First-principles data

| Crystal | Symmetry | Functional | Result |
|---|---|---|---|
| CaPtSi | P213 | r2SCAN+rVV10 | cell volume (Z = 4) 253.0 Å³ |
| VSCl | I4₁md | DFT (r2SCAN) | cell volume 483.1 Å³; number of atoms in the cell 24 |
| Pb₂Sn₄TeSSe₄ | Cmmm | DFT (r2SCAN) | cell volume 686.1 Å³; number of atoms in the cell 24; volume per atom 28.59 Å³ |
| Ba₂AuCu | Amm2 | PET-OMat-S (machine-learned potential) | cell volume 270.8 Å³; number of formula units Z 2 |
| PbB2SnO6 | R-3 | MACE-MPA-0 (machine-learned potential) | cell volume (hexagonal axes) 376.5 Å³; number of atoms in the cell 30 |
| AlB₇P₈ | Imm2 | PBE+D3(BJ) | cell volume 515.9 Å³; number of atoms in the cell 32 |
| TiSn₃O₆ | P4/mmm | SevenNet-l3i5 (machine-learned potential) | cell volume (Z = 1) 131.0 Å³; volume per atom 13.10 Å³ |
| CdPtSn | F4̄3m | DFT-PBEsol | cell volume (12 atoms) 255.9 Å³ |
| AlOF | Pmmn | PET-OMat-S+D3(BJ) (machine-learned potential) | cell volume (Z = 2) 61.00 Å³ |
| BaSrS₂O₈ | P3̄m1 | r2SCAN+D3(BJ)-ATM | cell volume 201.6 Å³; number of formula units Z 1 |
| Mn₆FeIr₃ | Cmmm | DFT (r2SCAN) | cell volume 270.4 Å³; number of formula units Z 2 |
| BaRu₄As₁₂ skutterudite | - | DFT-PBE | cell volume 645.3 Å³; number of atoms in the cell 34; volume per atom 18.98 Å³ |
| Pt₃ZrO | Pm3̄m | hybrid DFT (HSE06) | cell volume (Z = 1) 78.25 Å³ |
| C15 TaV₂ | - | optB86b-vdW | cell volume (Z = 8) 355.0 Å³; volume per atom 14.79 Å³ |
| SrMgPt₂Sn | I4̄m2 | PET-MAD-S 1.6 (machine-learned potential) | cell volume 222.7 Å³; number of formula units Z 2; volume per atom 22.27 Å³ |
| ScTlS2 | P63/mmc | DFT-PBEsol | cell volume 177.4 Å³; number of atoms in the cell 8 |
| RbAuF₄ | I4/mcm | DFT (r2SCAN) | cell volume (Z = 4) 454.8 Å³; volume per atom 18.95 Å³ |
| Ta₂O₅ | Cmmm | r2SCAN+D3(BJ)-ATM | cell volume (Z = 2) 192.5 Å³ |
| TaNbW6 | Amm2 | PET-OMAD-S (machine-learned potential) | cell volume 772.5 Å³; number of atoms in the cell 48; volume per atom 16.09 Å³ |
| Ag3HfF7 | Cm | DFT (r2SCAN) | cell volume (Z = 2) 314.4 Å³ |
| U₄O₁₁ | Cmmm | r2SCAN+U | cell volume (Z = 2) 448.5 Å³ |
| SrCaPtAu | F4̄3m | DFT (r2SCAN) | cell volume 387.1 Å³; number of formula units Z 4 |
| MoNb₂N₃ | P6̄m2 | DFT-PBEsol | cell volume (6 atoms) 62.41 Å³; volume per atom 10.40 Å³ |
| KPt2 | P6/mmm | DFT-PBE | cell volume 82.71 Å³; number of atoms in the cell 3 |